DFT results

Crystal  Symmetry  Theory  Remark  Result
BeHg5S4Te2  P3m1  PBEsol  -  conventional cell volume (12 atoms) 316.2 Å³; volume per atom 26.35 Å³
TaNbAs4  P2/m, #10  r2SCAN  -  conventional cell volume 217.6 Å³; number of formula units Z 2; volume per atom 18.14 Å³
Ca2MgWO6  C2/m  r2SCAN  -  conventional cell volume 232.2 Å³; number of atoms in the cell 20; volume per atom 11.61 Å³
ordered Cs0.5Rb1.5Se3  Cm, #8  PBEsol  -  conventional cell volume (20 atoms) 662.9 Å³; volume per atom 33.15 Å³
IrPd3Pt4Si4  P-43m  OFR2  -  conventional cell volume 180.8 Å³; number of atoms in the cell 12
Sc3In3Al2N8  P2/m, #10  PET-OMat-S (machine-learned potential)  -  conventional cell volume 181.7 Å³; number of formula units Z 1
Na3VS2Se2  Cmm2, #35  vdW-DF2  -  conventional cell volume (Z = 2) 670.5 Å³
C15 LaRu2  Fd-3m  PET-OMAD-S (machine-learned potential)  -  conventional cell volume 441.4 Å³; number of atoms in the cell 24
Cs2Ni3PbF12  R-3m  PBE+U  -  conventional cell volume (hexagonal axes, 54 atoms) 927.2 Å³
NaCdP  F-43m, #216  PBEsol  -  conventional cell volume 253.5 Å³; number of formula units Z 4
Hf3Si2  P4/mbm, #127  PBE+D3  -  conventional cell volume (10 atoms) 175.8 Å³
Ba2IrAl  R3m  r2SCAN  -  conventional cell volume (hexagonal axes) 448.0 Å³; number of atoms in the cell 12
alpha-BaB2O4  -  r2SCAN  -  conventional cell volume (hexagonal axes, 126 atoms) 1793 Å³
CuAl4Si  R-3m  PET-OMat-S (machine-learned potential)  -  conventional cell volume (hexagonal axes, 18 atoms) 306.2 Å³
Hf3CrB7  Cmcm  r2SCAN  -  conventional cell volume (44 atoms) 430.8 Å³
CoAuO2  R-3m, #166  r2SCAN  -  conventional cell volume (hexagonal axes, 12 atoms) 131.4 Å³
B2 MgLa  -  PBEsol  -  conventional cell volume 59.79 Å³; number of atoms in the cell 2
AgSbTe  P2_1/m, #11  r²SCAN+rVV10  -  conventional cell volume 175.8 Å³; number of atoms in the cell 6
Ga5AlSb4As2  P1, #1  PBEsol  -  conventional cell volume 319.2 Å³; number of formula units Z 1
YSO  Cmce, #64  r²SCAN+D3(BJ)  -  conventional cell volume (24 atoms) 393.2 Å³
ZrGa  I4_1/amd, #141  r2SCAN  -  conventional cell volume 307.2 Å³; number of formula units Z 8
BaCaSiBi  Pmmm, #47  PBEsol  -  conventional cell volume (Z = 1) 118.4 Å³
Ca3ZnO  Pm-3m, #221  SCAN  -  conventional cell volume 110.7 Å³; number of atoms in the cell 5
HfO2  P3_121, #152  SevenNet-l3i5+D3(BJ) (machine-learned potential)  doubtful  conventional cell volume (Z = 3) 223.0 Å³; volume per atom 24.78 Å³
spinel ZnCr2S4  -  r2SCAN  -  conventional cell volume 1001 Å³; number of atoms in the cell 56
CoAgCu2Al6  P3m1, #156  SevenNet-l3i5 (machine-learned potential)  -  conventional cell volume (Z = 1) 154.0 Å³
cubic CsSnCl3  Pm-3m, #221  MACE-MPA-0 (machine-learned potential)  -  conventional cell volume 178.1 Å³; number of formula units Z 1
H5AsCl2  Imm2, #44  LDA  -  conventional cell volume (16 atoms) 278.1 Å³; volume per atom 17.38 Å³
L12 VNi3  Pm-3m  MS1  -  conventional cell volume 43.82 Å³; number of formula units Z 1
C26H28O2S4  P-1, #2  r²SCAN+rVV10  -  conventional cell volume 559.2 Å³; number of formula units Z 1; volume per atom 9.320 Å³
LiTlBa2Mg4W2O8(PO4)4  C2  r²SCAN+rVV10  -  conventional cell volume (Z = 2) 934.0 Å³
BaHgAsF  P4/nmm, #129  r2SCAN  -  conventional cell volume (8 atoms) 187.3 Å³